Calculated properties

Compound  Space group  Method  Result
cubic BaF<sub>2</sub>  Fm-3m  PET-OMAD-S (machine-learned potential)  unit cell volume 233.4 Å³; number of atoms in the cell 12; volume per atom 19.45 Å³
BiTeBr  P63mc  LDA  unit cell volume 195.2 Å³; number of formula units Z 2
Ti2Mn3Si  P63/mmc  PBE  unit cell volume (Z = 2) 153.2 Å³
NbSiC<sub>2</sub>  P3m1  PBE  conventional cell volume (Z = 2) 98.78 Å³
MgScSi  P4/nmm  r2SCAN  conventional cell volume (Z = 2) 115.2 Å³
V<sub>2</sub>FeSe<sub>4</sub>  C2/m  r2SCAN  conventional cell volume (Z = 2) 270.6 Å³
Ga3Sb3N4As2  Cm  PBE  cell volume (Z = 2) 446.3 Å³; volume per atom 18.59 Å³
Cu<sub>2</sub>PbSrAs<sub>2</sub>  P-3m1  LDA  unit-cell volume 122.9 Å³; number of atoms in the cell 6